First-principles data

compound  space group  theory  states at the Fermi level per eV per atom of its element (Tl 6s)  states at the Fermi level per eV per atom of its element (Tl 6p)  states at the Fermi level per eV per atom of its element (Cu 3d)  states at the Fermi level per eV per atom of its element (F 2p)
CuTl2NaF8  P-1  r2SCAN+U  0.32  0.025  0.13  0.051